r2SCAN with HSE06 band edges predicts that germanium at the boron position in orthorhombic Lu$_3$B$_5$O$_{12}$ (Pmna, No. 53) (site multiplicity 4, Wyckoff letter h, frac. coords 0 0.46 0.15) (remark: further charges may be stable) has a transition level (+1/-1) above E$_v$ of 5.07 eV and a transition level (+1/-1) below E$_c$ of 2.10 eV.

r2SCAN+rVV10 with HSE06 band edges gives Se vacancy in AgCuGa2Te2Se2 (C2) an acceptor level (0/-1) above E$_v$ of 1.07 eV, an acceptor level (0/-1) below E$_c$ of 0.12 eV, a double acceptor level (-1/-2) above E$_v$ of 1.07 eV and a double acceptor level (-1/-2) below E$_c$ of 0.12 eV.

HSE predicts that fluorine at the sulfur position in rhombohedral HgIn$_4$P$_4$S (R3m, No. 160) has a donor level (+1/0) above E$_v$ of 1.17 eV and a donor level (+1/0) below E$_c$ of 0.00 eV.

DD-RSH-CAM gives interstitial hydrogen in orthorhombic LiSi$_2$N$_3$ (Cmc2$_1$, No. 36) a transition level (+1/-1) above E$_v$ of 4.63 eV and a transition level (+1/-1) below E$_c$ of 3.03 eV.